DFT-r2SCAN gives monoclinic barium pyroborate (space group #14) (remark: with most of the surface rearranged) an average surface energy of the equilibrium crystal shape of 0.52 J/m², a largest {hkl} Wulff area fraction of 41 %, a flatness of the equilibrium crystal shape of 1.61, an elongation of the equilibrium morphology of 1.24, a particle sphericity from the Wulff construction of 0.80 and a 5 nm particle formation energy of -2.896 eV/atom.